DFT results

monoclinic RhCoO4 (space group #10) | HSE06+D3(BJ) | magnetic moment per atom 0.33 μB per atom
hexagonal GaAlHf6P (space group #174) | r²SCAN | average DOS within approximately ±0.2 eV of the Fermi level 0.546 states/eV per atom
RbAgTiTe3 (space group P21/m) | r2SCAN+rVV10 | electric field gradient Vzz at Ti -2.63 ×10²¹ V/m² | Ti quadrupolar asymmetry parameter ηQ 0.04 | Ti quadrupolar coupling constant CQ (absolute value) 15.7 MHz | highest Ti NQR frequency 3.37 MHz
amorphous HfSiSrOx (Hf:Si:Sr = 52:32:16) | r2SCAN+rVV10 (remark: a learned potential made the glass) | minimum thermal conductivity κ_min at 300 K from the Cahill model 0.81 W/mK | high-T Cahill-Watson-Pohl minimum thermal conductivity 0.88 W/mK | P-wave velocity VP 4.37 km s⁻¹ | shear wave speed 2.39 km s⁻¹
monoclinic NbZr2Se4 (space group #12) | r²SCAN | plasma energy ħω_p 2.55 eV | root mean square (RMS) electron velocity on the Fermi surface 4.13 ×10⁵ m/s | figure of merit ρ0λ 32.3 ×10⁻¹⁶ Ω m² | smallest principal plasma frequency 1.89 eV | maximum plasma frequency 2.87 eV | ρλ along the most favorable axis 25.6 ×10⁻¹⁶ Ω m²
hexagonal HfC2 (space group #191) | r²SCAN | cell volume per atom 9.7 Å³/atom
orthorhombic Au2CuIr6Ta3 (space group #71) | r²SCAN | cell volume per atom 15.2 Å³/atom
Tl3Mg2UTe6 (space group C2/m) | r2SCAN+rVV10 | cell volume per atom 32.1 Å³/atom
Sr3Ta4O12 (space group Im-3) | r2SCAN+rVV10 | D_calc 7.73 g cm⁻³ | energy relative to competing phases 22 meV per atom | cohesive energy Ec 7.14 eV/atom | DOS at the Fermi level 0.18 per eV per atom
monoclinic HfBaGe2O7 (space group #5) | r²SCAN (remark: signs depend on the cell's orientation) | nonlinear optical coefficient d22 -0.74 pm/V | nonlinear optical coefficient d23 0.73 pm/V | nonlinear optical coefficient d14 -0.72 pm/V | nonlinear optical coefficient d16 -0.31 pm/V
tetragonal Mo6WNb (space group #123) | r²SCAN | average Bader volume per Nb atom 14.2 Å^3 | average Bader volume per W atom 17.1 Å^3 | average Bader volume per Mo atom 16.0 Å^3
La3Co2Si3 (space group P21/m) | r²SCAN | lanthanum 5d density of states at the Fermi energy per eV per lanthanum atom 0.43 | lanthanum 4f density of states at the Fermi energy per eV per lanthanum atom 0.061 | cobalt 3d density of states at the Fermi energy per eV per cobalt atom 0.62 | silicon 3p density of states at the Fermi energy per eV per silicon atom 0.23
monoclinic Tb2LaTl3Te6 (space group #12) | r2SCAN+rVV10 | density-of-states mass of conduction electrons 2.3 mₑ | electron effective density of states (Nc) at 300 K 8.6e+19 per cm³ | E_CB2 − E_CB1 0.03 eV | effective mass (holes) 0.25 mₑ | valence band DOS mass 0.24 mₑ | NV (300 K) 3e+18 per cm³
YSc3O6 (space group Ia-3) | r²SCAN | stiffness coefficient c11 270 GPa | stiffness coefficient c12 128 GPa | stiffness coefficient c44 85.7 GPa
orthorhombic Ta2Bi2SrO9 (space group #36), Sr 3d5/2 core-level photoemission | HSE | core-level binding energy referenced to the VBM 129.36 eV
monoclinic C3H6N4O (space group #14) | r2SCAN+rVV10 shifted to the HSE06 gap | photon energy hν at the 1 per micron onset of direct absorption 6.32 eV | calculated absorption threshold measured from the band-gap energy 0.10 eV | photon energy hν at the 10 per micron onset of direct absorption 6.97 eV | direct absorption coefficient at 589 nm 0.00 per μm | limiting efficiency of a 0.5-micrometre-thick solar cell based on the direct absorption spectrum 0.0 %